Simulation summary

We ran DFT (r2SCAN) on tetragonal Al2Te3 (I-42d) and found that its total magnetic moment per formula unit is 0.00 μB. When tetragonal Co4Mn3Pd (P-4m2) is calculated with rev-vdW-DF2 (remark: another spin order may be lower), the magnetic moment is 2.51 μB per formula unit. When MoReSe4 (P-6m2) is calculated with DFT (LDA), the magnetic moment per formula unit is 0.16 μB. When monoclinic CF7N (P21/c) is calculated with HSE06+D3, the magnetic moment is 0.00 μB/formula unit.